Calculations on TmPd2Si (No. 62) with r2SCAN yield a mean Bader atomic volume of thulium of 14.7 Å^3, a mean Bader atomic volume of palladium of 19.6 Å^3 and a mean Bader atomic volume of silicon of 14.2 Å^3.
Calculations on BaIr2As2 (No. 15) with r2SCAN yield a L* value of 71, a CIELAB a* of 2, a yellowness (b*) of 1 and a C* value in CIELAB color space of 2.